DFT results

Task: estimate the PET-MAD-S 1.6 (machine-learned potential) result for Au2Pd (R-3m).
Answer: unit-cell volume (hexagonal axes, Z = 6) 303.0 Å³

Q: What does r2SCAN+SOC give for RhIr2V (P4/mmm)?
A: The unit-cell volume is 54.77 Å³, the number of formula units Z is 1 and the volume per atom is 13.69 Å³.

Task: estimate the r2SCAN+rVV10 result for zinc germanium arsenide (P-4m2).
Answer: unit-cell volume 89.03 Å³ and number of atoms in the cell 4

Task: estimate the r2SCANh result for zinc-blende beryllium sulfide.
Answer: unit-cell volume 115.3 Å³, number of formula units Z 4 and volume per atom 14.41 Å³

Task: estimate the PET-MAD-S 1.6 (machine-learned potential) result for Si2GeO6 (C222).
Answer: unit-cell volume (Z = 2) 261.3 Å³ and volume per atom 14.52 Å³

Q: What does MACE-MPA-0 (machine-learned potential) give for Ru3VZr2Si3 (Amm2)?
A: The unit-cell volume is 275.3 Å³ and the number of atoms in the cell is 18.

Q: What does r²SCAN give for Au11Cu54 (P-6)?
A: The unit-cell volume is 819.0 Å³, the number of formula units Z is 1 and the volume per atom is 12.60 Å³.

Task: estimate the GGA-PBEsol result for Mn6SSe4Te (P3m1).
Answer: unit-cell volume 295.9 Å³, number of formula units Z 1 and volume per atom 24.65 Å³

Q: What does r²SCAN give for PdBaSb2 (Cmcm)?
A: The unit-cell volume (Z = 4) is 455.7 Å³ and the volume per atom is 28.48 Å³.

Q: What does r2SCAN+rVV10 give for CaZn2P2 (P-3m1)?
A: The unit-cell volume is 93.90 Å³, the number of formula units Z is 1 and the volume per atom is 18.78 Å³.

Task: estimate the revPBE result for HfP2S6 (Fdd2).
Answer: unit-cell volume (Z = 8) 2070 Å³

Task: estimate the LAK result for CdTa2 (I4/mmm).
Answer: unit-cell volume 120.3 Å³ and number of atoms in the cell 6